Calculated properties

formula & method & remark & result \\
\hline
Pm-3m MgAu(100) on R-3m Sb2Te3(0001) & r²SCAN+rVV10 & this method failed a lab check: work of separation & work of separation 0.96 J/m² \\
HfN (100)/V2AlC (0001) stack & r²SCAN+rVV10 & - & work of separation 3.02 J/m²; shortest distance across 2.29 Å; contact potential -2.65 eV \\
Mo2B (101)/Ba4As2O (110) stack & r²SCAN+rVV10 & this method failed a lab check: work of separation & work of separation 1.57 J/m² \\
MoSe2 (0001)/Bi2Te2Se (0001) stack & r²SCAN+rVV10 & - & work of separation 0.272 J/m²; shortest distance across 3.63 Å; interface dipole 0.0430 eV \\
ThSe (100)/Rh (100) stack & r²SCAN+rVV10 & - & work of separation 3.65 J/m²; shortest distance across 2.51 Å; contact potential -2.49 eV \\
PdCoO2 (0001)/CaF2 (111) stack & r²SCAN+rVV10 & this method failed a lab check: work of separation & work of separation 0.91 J/m² \\
Rh (111) on top of monoclinic tungsten trioxide-type WO3 (−101) & r²SCAN+rVV10 & this method failed a lab check: a work of adhesion's change between two substrates & work of separation 0.740 J/m²; work of adhesion (at most twice the metal's surface energy) 0.744 J/m²; contact angle 136 degrees \\
Ta (100)/Ca3Ti2O7 (100) stack & r²SCAN+rVV10 & this method failed a lab check: work of separation & work of separation 1.97 J/m² \\
Cs2ZrCl6 (100)/Zr3GeO8 (001) stack & r²SCAN+rVV10 & - & work of separation 0.25 J/m²; shortest distance across 3.10 Å; interface dipole -1.32 eV \\
Pt2Si (100)/Cu6Sn5 (100) stack & r²SCAN+rVV10 & - & work of separation 2.29 J/m²; shortest distance across 2.40 Å; contact potential 0.71 eV \\
P-6m2 WC(10-10) on I41/amd Mo2N(101), fit 4 & r²SCAN+rVV10 & - & work of separation 5.36 J/m²; shortest distance across 1.93 Å; contact potential 1.78 eV \\
CaSe (100)/BaTe3 (001) stack & r²SCAN+rVV10 & - & work of separation 0.247 J/m²; shortest distance across 3.32 Å; interface dipole -0.149 eV \\
I4/mmm HfH2(101) on Fm-3m Au(111), fit 2 & r²SCAN+rVV10 & - & work of separation 2.31 J/m²; shortest distance across 2.28 Å; contact potential -1.37 eV \\
I4/mcm Ta5Si3(101) on Pnma Sr2Sn(100) & r²SCAN+rVV10 & this method failed a lab check: work of separation & work of separation 1.79 J/m² \\
hexagonal CdSe (10-10)/LaP (100) stack & r²SCAN+rVV10 & - & work of separation 0.73 J/m²; shortest distance across 2.59 Å; interface dipole 1.28 eV \\
Pnnm CuSe2(101) on F-43m AlAs(100) & r²SCAN+rVV10 & this method failed a lab check: work of separation & work of separation 1.21 J/m² \\
IrSi (010)/Ba4Ta2O9 (10-10) stack, lattice match 2 & r²SCAN+rVV10 & this method failed a lab check: work of separation & work of separation 0.992 J/m² \\
Ti3Al (10-10)/RbNdSe2 (0001) stack & r²SCAN+rVV10 & this method failed a lab check: work of separation & work of separation 0.24 J/m² \\
CuAu3 (110)/PoO2 (110) stack & r²SCAN+rVV10 & this method failed a lab check: work of separation & work of separation 1.23 J/m² \\
Rh(111) on MgWO4(010) (wolframite structure) & r²SCAN+rVV10 & this method failed a lab check: a work of adhesion's change between two substrates & work of separation 1.01 J/m²; work of adhesion (at most twice the metal's surface energy) 1.01 J/m²; contact angle 128 degrees \\
Ca4As2O (001)/hexagonal MoTe2 (0001) stack & r²SCAN+rVV10 & - & work of separation 0.46 J/m²; shortest distance across 3.39 Å; interface dipole -0.64 eV \\
TaS2 (0001)/NiB (010) stack & r²SCAN+rVV10 & - & work of separation 1.40 J/m²; shortest distance across 2.21 Å; contact potential 1.00 eV \\
Pnnm Ti2Se(010) on P63/mmc Mg(0001) & r²SCAN+rVV10 & - & work of separation 1.54 J/m²; shortest distance across 2.56 Å; contact potential -0.137 eV \\
Fd-3m PrMg2(100) on Fm-3m Rh2P(100) & r²SCAN+rVV10 & - & work of separation 3.82 J/m²; shortest distance across 2.55 Å; contact potential -1.55 eV \\
Im-3m W(110) on Pnma YAlO3(001) & r²SCAN+rVV10 & this method failed a lab check: work of separation & work of separation 2.11 J/m² \\
Cu (111)/GeS (100) stack & r²SCAN+rVV10 & this method failed a lab check: work of separation & work of separation 1.11 J/m² \\
PtIn2 (110)/HfS2 (0001) stack & r²SCAN+rVV10 & this method failed a lab check: work of separation & work of separation 0.54 J/m² \\
Ti(0001) on N-ended Ta2N(−12−11) (ε-Fe2N structure) & r²SCAN+rVV10 & this method failed its lab check & work of separation 4.78 J/m²; work of adhesion (at most twice the metal's surface energy) 4.78 J/m²; contact angle 9 degrees \\
AgAlSe2 (110)/MgGeAs2 (110) stack & r²SCAN+rVV10 & - & work of separation 1.29 J/m²; shortest distance across 2.41 Å; interface dipole 0.23 eV \\
GaSb (110)/cubic HfO2 (110) stack & r²SCAN+rVV10 & - & work of separation 0.975 J/m²; shortest distance across 1.82 Å; interface dipole 1.40 eV \\
Im-3m Nb(110) on C2/m Nb2Se(001) & r²SCAN+rVV10 & - & work of separation 2.82 J/m²; shortest distance across 2.73 Å; contact potential 1.01 eV \\
PdCoO2 (0001)/Al (111) stack & r²SCAN+rVV10 & - & work of separation 6.11 J/m²; shortest distance across 2.48 Å; contact potential 0.429 eV \\